Computed values

r2SCAN run on tetragonal ZrOS (space group P4/nmm) finished: conventional cell volume (Z = 2) = 82.68 Å³, volume per atom = 13.78 Å³
MACE-MPA-0 (machine-learned potential) run on HfSn3O8 (space group P2/m) finished: conventional cell volume = 151.1 Å³, number of formula units Z = 1
PBEsol run on Cu3Al5 (space group Amm2) finished: conventional cell volume (16 atoms) = 225.0 Å³
PBEsol run on Y2Cu2Ga (space group Cmmm) finished: conventional cell volume (10 atoms) = 193.2 Å³
PBEsol run on Ti6CN5 (space group P-31m) finished: conventional cell volume = 112.8 Å³, number of atoms in the cell = 12
r2SCAN run on Sr3Zn3In (space group C2/m) finished: conventional cell volume (28 atoms) = 822.9 Å³, volume per atom = 29.39 Å³
SevenNet-l3i5 (machine-learned potential) run on Ba3FeTaNbO9 (space group P3m1) finished: conventional cell volume = 215.5 Å³, number of atoms in the cell = 15
WC run on ZrIrBi (space group F-43m) finished: conventional cell volume = 264.2 Å³, number of atoms in the cell = 12, volume per atom = 22.02 Å³
MACE-MPA-0 (machine-learned potential) run on YGa3 (space group Pm-3m) finished: conventional cell volume (4 atoms) = 78.60 Å³
PET-OMat-S (machine-learned potential) run on PtNiSi2 (space group P4mm) finished: conventional cell volume (4 atoms) = 53.19 Å³, volume per atom = 13.30 Å³
r2SCAN+rVV10 run on CdAl4Sb4S (space group Cm) finished: conventional cell volume (Z = 2) = 563.4 Å³
MS-PBEl run on Ba2SrCaP2O (space group Cmme) finished: conventional cell volume (Z = 4) = 777.7 Å³
PBEsol run on RhAuCu4 (space group F-43m) finished: conventional cell volume (Z = 4) = 302.1 Å³
PBE run on TiFe (space group Pm-3m) finished: conventional cell volume = 25.78 Å³, number of formula units Z = 1
PBEsol run on Zr2N2O (space group Cc) finished: conventional cell volume (Z = 4) = 253.9 Å³
r2SCAN run on CrIr2Rh (space group I-4m2) finished: conventional cell volume (Z = 2) = 109.4 Å³, volume per atom = 13.67 Å³
r2SCAN run on FeSc2S4 (space group Fd-3m) finished: conventional cell volume = 1158 Å³, number of atoms in the cell = 56
PBEsol run on Mn3IrRhSe8 (space group Cm) (remark: not the ground state) finished: conventional cell volume = 540.5 Å³, number of formula units Z = 2
PBEsol run on Hf3Zr3AgSb2 (space group P-62m) finished: conventional cell volume = 191.2 Å³, number of formula units Z = 1, volume per atom = 21.25 Å³
PBEsol run on Sc5InN6 (space group C2/m) finished: conventional cell volume = 273.1 Å³, number of atoms in the cell = 24
PET-OMat-S (machine-learned potential) run on MgNiO2 (space group R-3m) finished: conventional cell volume (hexagonal axes, 12 atoms) = 113.9 Å³
PBEsol run on Co2PAs (space group Pmn21) finished: conventional cell volume (8 atoms) = 96.30 Å³
r2SCAN+D3(BJ) run on HfTaNb2S8 (space group C2/m) finished: conventional cell volume (Z = 2) = 480.1 Å³, volume per atom = 20.01 Å³
vdW-DF3-opt2 run on PtP2S6 (space group C2) finished: conventional cell volume = 368.8 Å³, number of formula units Z = 2
r2SCAN+D4 run on C5As4 (space group R3c) finished: conventional cell volume (hexagonal axes) = 1224 Å³, number of atoms in the cell = 54, volume per atom = 22.66 Å³
HSE06 run on Pb2AgCuS2F2 (space group P-4m2) finished: conventional cell volume (8 atoms) = 146.0 Å³, volume per atom = 18.25 Å³
r2SCAN+D4 run on MgCd2Se3 (space group P3m1) finished: conventional cell volume = 166.3 Å³, number of formula units Z = 1
r2SCAN run on HfWSi (space group P3m1) finished: conventional cell volume = 53.26 Å³, number of atoms in the cell = 3
PBE run on HfZrTi2Si3Ge (space group Pm) finished: conventional cell volume (8 atoms) = 132.6 Å³, volume per atom = 16.58 Å³
SOGGA11 run on TaNbVW9 (space group Imm2) finished: conventional cell volume (Z = 2) = 389.8 Å³, volume per atom = 16.24 Å³
r2SCAN+rVV10+SOC run on SrRhZn (space group P4/nmm) finished: conventional cell volume = 138.4 Å³, number of atoms in the cell = 6
HSE06+D3 run on zinc-blende MgSe (space group F-43m) finished: conventional cell volume (8 atoms) = 202.3 Å³